ScGaZnO$_{4}$ (#160) by PBEsol => static relative permittivity 16.0
ordered Cs$_{0.5}$Rb$_{0.5}$MgP (#99) by r2SCAN => static relative permittivity 10.3
RbP$_{3}$ (#140) by PBEsol (remark: doubtful) => static relative permittivity 8.2
ZrSnS4 (C2/m) by r²SCAN and r²SCAN+rVV10 => static relative permittivity 30.7
CaGa$_{2}$P$_{2}$O$_{7}$ (#155) by r2SCAN => static relative permittivity 9.7
Ni$_{3}$Fe$_{4}$(PO$_{4}$)$_{6}$ (#2) by r²SCAN+U and HSE06 => static relative permittivity 9.7
Ba$_{2}$Bi$_{2}$O$_{2}$S$_{3}$ (#12), -1.5% isotropic strain within the (100) plane by PBEsol => static relative permittivity 34.5
PdTl$_{2}$F$_{6}$ (#225) by PBEsol (remark: doubtful: two programs disagree under PBEsol) => static relative permittivity 16.1